We ran r2SCAN on Y3Ga5O12 garnet (remark: of the electrons alone, at long wavelengths) and found that its index of refraction (n) is 1.96 and its Δn is 0.000. Experiment gives Y3Ga5O12 (Ia-3d) a refractive index of 1.93 (single crystal, at 633 nm).
We ran r2SCAN on tetragonal MgMn2AuN (P4/mmm) and found that its density of states at the Fermi level with spin-orbit coupling is 0.33 per eV per atom.
When the (Nb_Hf–Sn_Hf) defect complex in m-HfO2 is calculated with HSE06, the pair binding energy (positive means attraction) for (Nb_Hf-Sn_Hf)^+ formed from Nb_Hf^+ + Sn_Hf^0 is 0.11 eV, the pair binding energy (positive means attraction) for (Nb_Hf-Sn_Hf)^0 formed from Nb_Hf^0 + Sn_Hf^0 is 0.08 eV, the pair binding energy (positive means attraction) for (Nb_Hf-Sn_Hf)^2- formed from Nb_Hf^0 + Sn_Hf^2- is 0.18 eV and the pair binding energy (positive means attraction) for (Nb_Hf-Sn_Hf)^3- formed from Nb_Hf^- + Sn_Hf^2- is -0.27 eV.
We ran HSE06 + SOC on conduction electrons in hexagonal Zr2NiAs2 (P6_3/mmc) and found that its Seebeck coefficient α for a doping density of 1e+18/cm³ at 900 K is -32 μV K⁻¹, its Seebeck coefficient α for a doping density of 1e+19/cm³ at 900 K is -33 μV K⁻¹, its Seebeck coefficient α for a doping density of 1e+20/cm³ at 900 K is -34 μV K⁻¹ and its Seebeck coefficient α for a doping density of 1e+21/cm³ at 900 K is -44 μV K⁻¹.
When Ni3(PO4)2·8H2O (C2/m) is calculated with r2SCAN+U+rVV10, the compression modulus is 58 GPa.
We ran r2SCAN with hybrid band edges on amorphous Al0.6Sc0.4O1.29N0.14 on GaN (remark: a learned potential made the glass) and found that its VBO (GaN relative to Al0.6Sc0.4O1.29N0.14) is 0.646 eV.
We ran HSE06 on BaSn3S6 (P21/m) and found that its computed bandgap is 1.1 eV.
When rhombohedral Sn5Ge4Si (R3m) is calculated with r2SCAN-L, the N(E) within ~0.2 eV of EF is 0.119 states/eV per atom.
When the V_Te defect in orthorhombic MgCdTe2 (Pmn2_1) (site 2a at 0 0.41 0.88) is calculated with r2SCAN+rVV10 with HSE06 band edges (remark: further charges may be stable), the (2+/0) thermodynamic transition level above the valence band edge is 0.96 eV, the (2+/0) thermodynamic transition level below the conduction band edge is 1.39 eV, the (0/2−) thermodynamic transition level above the valence band edge is 1.97 eV and the (0/2−) thermodynamic transition level below the conduction band edge is 0.38 eV.
When tetragonal TiO2 (P4_2/n) is calculated with r2SCAN, the volumetric mass density is 3.11 g/cc, the energy relative to the most stable decomposition products is 147 meV atom⁻¹ and the cohesive energy (E_coh) is 6.63 eV atom⁻¹. In experiments on TiO2 (phase not stated), the cohesive energy is 436 kcal/mol, or 6.3 eV per atom (298 K). In experiments on TiO2 (tetragonal), the density is 4.25 g/cm³ (theoretical (fully dense)).
When InS (R3m) is calculated with r2SCAN+rVV10, the heat of formation is -0.7 eV atom⁻¹. When InS (Pnnm) is measured, the formation enthalpy is -133.9 kJ/mol (298 K).
We ran GAM on tetragonal TaWCo6 (I4mm) and found that its reflectivity R(λ = 589 nm) is 65.65 %, its real part of the complex refractive index at 589 nm is 4.355, its imaginary refractive index (589 nm) is 4.694, its real part of the complex refractive index at 193 nm is 0.977 and its imaginary refractive index (193 nm) is 2.371.
When hexagonal CaIn2 (P6_3/mmc) is calculated with r2SCAN, the volume-normalized absorption cross section of a small nanosphere in water (400–700 nm) is 9.6 μm²/μm³ and the volume-normalized absorption cross section of a small nanosphere in water (700–1350 nm) is 1.6 μm²/μm³.
When orthorhombic SrNi5Zn7 (Imm2) is calculated with r2SCAN, the imaginary part of the dielectric constant due to interband transitions at 0.5 eV is 105, the imaginary part of the dielectric constant due to interband transitions at 0.75 eV is 56, the imaginary part of the dielectric constant due to interband transitions at 1 eV is 39, the imaginary part of the dielectric constant due to interband transitions at 1.25 eV is 28, the imaginary part of the dielectric constant due to interband transitions at 1.5 eV is 22 and the imaginary part of the dielectric constant due to interband transitions at 2 eV is 17.
When the Mg_La defect in hexagonal La3BeAlS7 (P6_3) (in the growth that favours it most) is calculated with r2SCAN with HSE06 band edges, the formation energy E_f of the defect with charge +1 for a Fermi level at the top of the valence band is 1.16 eV, the formation energy E_f of the defect with charge 0 for a Fermi level at the top of the valence band is 1.81 eV and the formation energy E_f of the defect with charge -1 for a Fermi level at the top of the valence band is 2.46 eV.
When Cu and Ni on each other's sites in ZrNiCu (Cmcm) (charge: 0) is calculated with r2SCAN, the swap energy ΔE_swap for two nearby atoms is 0.44 eV.